First-principles data

formula, space group, method, remark, result
amorphous Zr89Hf11 oxide, -, r2SCAN+rVV10, a learned potential made the glass, vibrational contribution to the entropy at room temperature 2.29 k_B per atom; zero-point energy 67.8 meV per atom
Sr2AlSi, P21/m, r²SCAN, -, ΔE_hull 33 meV per atom; cohesive energy 3.37 eV per atom; total DOS at the Fermi energy 0.55 per eV per atom; unrenormalised electronic heat capacity coefficient 5.16 mJ/(mol K²); ρ 3.13 g/cm^3
TiNbMo6, Amm2, r²SCAN, -, ΔE_hull 27 meV per atom; cohesive energy 5.71 eV per atom; total DOS at the Fermi energy 0.55 per eV per atom; unrenormalised electronic heat capacity coefficient 10.40 mJ/(mol K²); ρ 9.38 g/cm^3
Ca4N4Se, Pnma, r²SCAN, -, ΔE_hull 57 meV per atom; cohesive energy 4.40 eV per atom; total DOS at the Fermi energy 0.37 per eV per atom; unrenormalised electronic heat capacity coefficient 7.74 mJ/(mol K²); ρ 3.15 g/cm^3